Within r²SCAN+rVV10, Cs2CaThTe4 (P2/m) is found to have an average Bader charge of Cs of 0.76 e, an average Bader charge of Ca of 1.48 e, an average Bader charge of Th of 2.08 e and an average Bader charge of Te of -1.27 e.
Within r²SCAN+rVV10, against HSE06's band edges, the point defect P_S in Ag3Al5S9 (Cc) is found to have a dopant acceptor ionization energy EA − EV of 0.48 eV and a deepest defect level measured from the nearest band edge of 0.48 eV.
Sr2LaCu6 (P6/mmm) was studied in DFT (r2SCAN) (remark: metallic, and in good metals electrons carry most of the heat), where its ratio of bulk to shear moduli (K/G) equals 2.84, its longitudinal speed of sound equals 3.74 km/s, its shear-wave speed cs equals 1.83 km/s, its average sound velocity equals 2.06 km/s, its Debye temperature equals 220 K and its minimal lattice thermal conductivity (k_min) equals 0.53 W/mK.
Ca3ScMg4 (P4/mmm) was studied in DFT (r2SCAN), where its average Bader charge of Ca equals 1.19 e, its average Bader charge of Sc equals 0.78 e and its average Bader charge of Mg equals -1.09 e.